Compound  Symmetry  Theory  Nearest-neighbour bond length d(Sc–Au) [Å]  Nearest-neighbour bond length d(Ba–Au) [Å]
AuScBa  P4/nmm  r2SCAN meta-GGA  2.80  3.40